Simulation summary

r2SCAN+rVV10 run on CeOI [P4/nmm] finished: mean Bader basin volume (Ce) = 19.3 Å³, mean Bader basin volume (O) = 13.0 Å³, mean Bader basin volume (I) = 44.6 Å³
r²SCAN run on Mg3NiPd2 [P-3m1] finished: mean Bader basin volume (Mg) = 5.5 Å³, mean Bader basin volume (Ni) = 21.2 Å³, mean Bader basin volume (Pd) = 26.4 Å³
r2SCAN+rVV10 run on C18H17BrN2O2 [P21] finished: mean Bader basin volume (C) = 9.8 Å³, mean Bader basin volume (H) = 6.0 Å³, mean Bader basin volume (O) = 17.3 Å³, mean Bader basin volume (N) = 12.1 Å³, mean Bader basin volume (Br) = 35.6 Å³
r²SCAN run on monoclinic Ca4Ag5Au2 [P2/m] finished: mean Bader basin volume (Ca) = 14.5 Å³, mean Bader basin volume (Ag) = 28.6 Å³, mean Bader basin volume (Au) = 29.7 Å³
r2SCAN+rVV10 run on triclinic C12H21CuN2Si [P-1] finished: mean Bader basin volume (N) = 12.2 Å³, mean Bader basin volume (H) = 6.9 Å³, mean Bader basin volume (Cu) = 19.0 Å³, mean Bader basin volume (Si) = 3.9 Å³, mean Bader basin volume (C) = 10.5 Å³
r²SCAN run on monoclinic YBiHgO4 [C2/m] finished: mean Bader basin volume (Y) = 12.5 Å³, mean Bader basin volume (Bi) = 18.0 Å³, mean Bader basin volume (Hg) = 23.0 Å³, mean Bader basin volume (O) = 14.2 Å³
r²SCAN run on monoclinic SrBiO3 [C2/c] finished: mean Bader basin volume (Sr) = 17.4 Å³, mean Bader basin volume (Bi) = 15.0 Å³, mean Bader basin volume (O) = 15.2 Å³
r²SCAN run on monoclinic Mg8Pd2Sn [C2/m] finished: mean Bader basin volume (Mg) = 9.2 Å³, mean Bader basin volume (Pd) = 52.2 Å³, mean Bader basin volume (Sn) = 56.1 Å³
r²SCAN run on triclinic Nd2MoO4(SeO3)2 [P-1] finished: mean Bader basin volume (Nd) = 16.2 Å³, mean Bader basin volume (Mo) = 10.5 Å³, mean Bader basin volume (Se) = 14.3 Å³, mean Bader basin volume (O) = 14.8 Å³
r²SCAN run on tetragonal Li4RuPdGa2 [P-4m2] finished: mean Bader basin volume (Li) = 3.3 Å³, mean Bader basin volume (Ru) = 27.0 Å³, mean Bader basin volume (Pd) = 27.1 Å³, mean Bader basin volume (Ga) = 20.3 Å³
r²SCAN run on Ca2Pt2Ge [Fdd2] finished: mean Bader basin volume (Ca) = 14.0 Å³, mean Bader basin volume (Pt) = 28.3 Å³, mean Bader basin volume (Ge) = 22.0 Å³
r²SCAN run on trigonal AlTiTaO6 [P-31c] finished: mean Bader basin volume (Al) = 3.1 Å³, mean Bader basin volume (Ti) = 6.7 Å³, mean Bader basin volume (Ta) = 9.0 Å³, mean Bader basin volume (O) = 11.9 Å³
r²SCAN run on tetragonal Sr2MnRh4Sb3 [P-4m2] finished: mean Bader basin volume (Sr) = 18.2 Å³, mean Bader basin volume (Mn) = 14.3 Å³, mean Bader basin volume (Rh) = 22.5 Å³, mean Bader basin volume (Sb) = 23.8 Å³
r2SCAN+rVV10 run on orthorhombic La2GeBi [Cmcm] finished: mean Bader basin volume (La) = 25.3 Å³, mean Bader basin volume (Ge) = 32.8 Å³, mean Bader basin volume (Bi) = 44.0 Å³
r²SCAN run on Y2Pt3Al9 [C2/c] finished: mean Bader basin volume (Y) = 15.8 Å³, mean Bader basin volume (Pt) = 37.1 Å³, mean Bader basin volume (Al) = 10.3 Å³
r2SCAN+rVV10 run on rhombohedral C8H18F6O6P2S2 [R-3m] finished: mean Bader basin volume (C) = 10.6 Å³, mean Bader basin volume (H) = 5.5 Å³, mean Bader basin volume (P) = 8.5 Å³, mean Bader basin volume (O) = 18.7 Å³, mean Bader basin volume (S) = 4.8 Å³, mean Bader basin volume (F) = 14.4 Å³
r²SCAN run on tetragonal Ta6CrRu [I4/mmm] finished: mean Bader basin volume (Ta) = 16.7 Å³, mean Bader basin volume (Cr) = 13.2 Å³, mean Bader basin volume (Ru) = 19.6 Å³
r2SCAN+U+rVV10 run on CsRbNiI4 [P21/m] finished: mean Bader basin volume (Cs) = 41.5 Å³, mean Bader basin volume (Rb) = 29.3 Å³, mean Bader basin volume (Ni) = 15.2 Å³, mean Bader basin volume (I) = 52.8 Å³
r²SCAN run on NaBaPdF6 [C2] finished: mean Bader basin volume (Na) = 7.9 Å³, mean Bader basin volume (Ba) = 26.6 Å³, mean Bader basin volume (Pd) = 12.4 Å³, mean Bader basin volume (F) = 16.9 Å³
r²SCAN run on monoclinic SrLa2PtO6 [P21/c] finished: mean Bader basin volume (Sr) = 15.2 Å³, mean Bader basin volume (La) = 18.8 Å³, mean Bader basin volume (Pt) = 12.5 Å³, mean Bader basin volume (O) = 13.5 Å³
r²SCAN run on tetragonal Ti4MoBi2 [I4/mcm] finished: mean Bader basin volume (Ti) = 13.0 Å³, mean Bader basin volume (Mo) = 23.5 Å³, mean Bader basin volume (Bi) = 35.3 Å³
r2SCAN+rVV10 run on C14H8Cl4N2OS [P-1] finished: mean Bader basin volume (C) = 9.5 Å³, mean Bader basin volume (H) = 5.5 Å³, mean Bader basin volume (O) = 18.1 Å³, mean Bader basin volume (N) = 13.3 Å³, mean Bader basin volume (S) = 30.1 Å³, mean Bader basin volume (Cl) = 29.2 Å³
r2SCAN+rVV10 run on Ca2Rh [I4/mmm] finished: mean Bader basin volume (Ca) = 18.6 Å³, mean Bader basin volume (Rh) = 42.3 Å³
r2SCAN+rVV10 run on monoclinic C19H16O [Cc] finished: mean Bader basin volume (C) = 10.7 Å³, mean Bader basin volume (H) = 6.5 Å³, mean Bader basin volume (O) = 19.2 Å³
r²SCAN run on monoclinic Na2AcIrO6 [P21/c] finished: mean Bader basin volume (Na) = 8.4 Å³, mean Bader basin volume (Ac) = 22.3 Å³, mean Bader basin volume (Ir) = 10.1 Å³, mean Bader basin volume (O) = 14.9 Å³
r2SCAN+rVV10 run on orthorhombic RbK2MgBr5 [Immm] finished: mean Bader basin volume (Rb) = 30.9 Å³, mean Bader basin volume (K) = 21.9 Å³, mean Bader basin volume (Mg) = 5.8 Å³, mean Bader basin volume (Br) = 41.6 Å³
r²SCAN run on cubic YCoGa3 [Pm-3m] finished: mean Bader basin volume (Y) = 14.7 Å³, mean Bader basin volume (Co) = 14.7 Å³, mean Bader basin volume (Ga) = 17.9 Å³
r2SCAN+rVV10 run on monoclinic ordered Ba0.2Ca0.8Se [C2/m] finished: mean Bader basin volume (Ba) = 26.0 Å³, mean Bader basin volume (Ca) = 14.2 Å³, mean Bader basin volume (Se) = 39.0 Å³
r²SCAN run on monoclinic Mg2PdGa2 [C2/m] finished: mean Bader basin volume (Mg) = 6.9 Å³, mean Bader basin volume (Pd) = 27.2 Å³, mean Bader basin volume (Ga) = 25.1 Å³
r²SCAN run on hexagonal Ba4CaAl5Sn [P-6m2] finished: mean Bader basin volume (Ba) = 29.8 Å³, mean Bader basin volume (Ca) = 18.4 Å³, mean Bader basin volume (Al) = 27.7 Å³, mean Bader basin volume (Sn) = 62.5 Å³
r²SCAN run on CaAg5SbO6 [P-31c] finished: mean Bader basin volume (Ag) = 18.2 Å³, mean Bader basin volume (Ca) = 11.6 Å³, mean Bader basin volume (Sb) = 9.2 Å³, mean Bader basin volume (O) = 12.5 Å³
r2SCAN+U run on orthorhombic nickel manganite [Imma] finished: mean Bader basin volume (Ni) = 8.7 Å³, mean Bader basin volume (Mn) = 9.2 Å³, mean Bader basin volume (O) = 11.8 Å³